PBE predicts that Nb$_{2}$Si [P$\bar{3}$m1] has a volume of the unit cell of 53.68 Å³ and a number of atoms in the cell of 3.

r²SCAN+U gives In$_{3}$O$_{6}$V [Ia$\bar{3}$] a cell volume (80 atoms) of 995.2 Å³.

r²SCAN+D3(BJ) gives GePbS$_{6}$Se$_{2}$Zr$_{2}$ [Cm] a cell volume V (24 atoms) of 567.8 Å³.

PBEsol predicts that B$_{3}$CHf$_{4}$ [Pm$\bar{3}$m] has a unit cell volume of 106.4 Å³ and a number of atoms in the cell of 8.